First-principles data

formula, symmetry, system, lab value, method, remark, result
In6Se5S, P3m1, -, -, HSE06+D3(BJ), -, computed bandgap energy 1.20 eV
ZrNbP, Pnma, -, -, r²SCAN, -, lightness (L*) 79; redness (a*) -1; b* value 4; CIELAB chroma C* 4
ScAu5Zn6, Immm, -, -, r²SCAN, -, ΔH_f -0.30 eV atom⁻¹
Na2GeOsO6, P1, -, -, r²SCAN, -, V_zz(Ge) -7.61 ×10²¹ V/m²; EFG asymmetry parameter η at the Ge site 0.34; magnitude of C_Q(Ge) 36.1 MHz; Ge NQR frequency ν_NQR (highest line) 5.95 MHz
InYAl4, P-3m1, -, -, HSE06, -, computed bandgap energy 0.00 eV
FePt2Pd, Pmmm, -, -, PBEsol, -, total magnetic moment per atom 0.93 μB/atom
CsBiCl14, P1, -, -, r²SCAN+rVV10, -, elastic constant C24 0.0 GPa; elastic constant C25 1.3 GPa; elastic constant C26 2.5 GPa; elastic constant C34 -0.8 GPa; elastic constant C35 0.4 GPa; elastic constant C36 -0.2 GPa
Hf3Ge, P4_2/n, "neutral v_Hf, site 8g at 0.11 0.22 0.03, Hf-rich", -, r²SCAN, -, formation enthalpy 2.78 eV
Co4AlSi3, R3, -, -, r²SCAN, -, G-modulus 130 GPa; modulus of elasticity 324 GPa
K3Ca(AsO4)2, C2/m, -, -, r²SCAN, -, saturation magnetic polarisation J_s 0.052 T
CaGd2O4, Cmcm, -, -, r²SCAN, -, nearest-neighbour Gd–O distance 2.24 Å; nearest-neighbour Ca–O distance 2.30 Å
C30H10Eu4O26, P-1, -, -, r²SCAN+rVV10, -, effective valence band density of states (300 K) 3.7e+20 cm⁻³; ΔE to next VB (same spin) 0.01 eV; energy offset to the valence-band maximum of the other spin channel 0.03 eV
NH4VO2(SO4)·3H2O, P2_1, -, -, r²SCAN+rVV10 shifted to the HSE06 gap, -, refractive index in the long-wavelength limit 1.69; ion-clamped dielectric constant 2.85; 589 nm refractive index 1.71; optical anisotropy Δn in the long-wavelength limit 0.117; birefringence value (Δn) at λ = 589 nm 0.126; V-number 35
iron monoxide, Fm-3m, -, "shear modulus 47 GPa (wüstite, 298 K, polycrystalline average), C11 217 GPa (wüstite, single crystal), C12 121 GPa (wüstite, single crystal)", r²SCAN+U, -, shear modulus of a randomly oriented polycrystal 56.2 GPa; isotropic Young's modulus 151 GPa; aggregate Poisson's ratio 0.342; elastic stiffness constant C11 313 GPa; elastic stiffness constant C12 122 GPa; elastic stiffness constant C13 142 GPa
film of Pd2Si(11-21) [P-62m] on LaAlO3(0001) [R-3c], -, -, -, r²SCAN+rVV10, this method failed a lab check: work of separation, work of separation (WoS) 1.08 J/m²
K3Pr2HoSe6, C2/m, -, -, r²SCAN+rVV10, 4f levels left out, formation energy relative to the convex hull 5 meV atom⁻¹; theoretical density 4.78 g/cm3
Si2O3Cl2, R-3, -, -, r²SCAN+rVV10, -, formation energy relative to the convex hull 34 meV atom⁻¹; E_coh per atom 5.44 eV atom⁻¹; theoretical density 2.16 g/cm3
Ba6Au5Ge, Cmmm, -, -, r²SCAN, -, λ at the reflectance dip 420 nm; reflectivity at the dip wavelength 25 %
CaLa2RhO6, R-3, -, -, r²SCAN, -, ΔH_f -2.78 eV atom⁻¹
LaCoNiP2, I-4m2, -, -, r²SCAN, -, logarithmic volume derivative of the magnetic moment 0.02; hydrostatic bulk modulus 118 GPa
AgTa2F12, P-1, "(100) surface, ending in F over 2 F", -, r²SCAN+rVV10, -, mean of the two principal surface stresses (tension positive) 0.1 N/m
MnHfF6, R-3, -, -, r²SCAN+U, -, mean phonon frequency ⟨ω⟩ for Mn atoms 209 cm^-1; mean phonon frequency ⟨ω⟩ for Hf atoms 164 cm^-1; mean phonon frequency ⟨ω⟩ for F atoms 275 cm^-1
LiPuO2(AsO4), P-1, -, -, r²SCAN, -, effective valence band density of states (300 K) 5.9e+20 cm⁻³; ΔE to next VB (same spin) 0.04 eV; energy offset to the valence-band maximum of the other spin channel 0.49 eV
Rb3K3TeS2Se3, R3, +1.5% uniaxial strain along [1-100], -, PET-OMat-S (machine-learned potential), -, frequency of the lowest Γ-point optical mode (negative values denote imaginary frequencies) 33.03 cm^-1
V10Ru, C2/m, -, -, PBEsol, -, frequency of the lowest Γ-point optical mode (negative values denote imaginary frequencies) 175.7 cm^-1
NaBeP(11-20) slab, P6_3/mmc, 3.7 Å film, -, SOGGA, -, surface electron affinity (EA) 2.33 eV
Zn5Al2S8, I-4m2, -, -, r²SCAN+rVV10, -, total magnetic moment per atom 0.00 μB/atom
TiAl(110) [P4/mmm] contact to BaAgP(10-10) [P6_3/mmc], -, -, -, r²SCAN+rVV10 with HSE06 band edges, this method failed a lab check: a barrier's change between two metals on one substrate, electron injection barrier 0.687 eV; hole injection barrier 0.0475 eV
CdIn2GeAs4, I-42m, v_In, -, HSE06, further charges may be stable, E(1+/0) - E_VBM 0.47 eV; E_CBM - E(1+/0) 0.00 eV
monoclinic ZrO2, P21/c, -, "formation enthalpy -1097.5 kJ/mol, or -3.7916 eV/atom (baddeleyite, 298 K)", optB88-vdW, -, ΔH_f -3.74 eV atom⁻¹
Cu3NiO4(O2), C2/c, -, -, r²SCAN+U, -, total magnetic moment per atom 0.00 μB/atom
LuCu4Al8, I4/mmm, -, -, r²SCAN, -, G-modulus 72.5 GPa; modulus of elasticity 180 GPa; Poisson's coefficient ν 0.24; theoretical density 5.58 g/cm3; hydrostatic bulk modulus 116 GPa; universal anisotropy factor A_U 0.05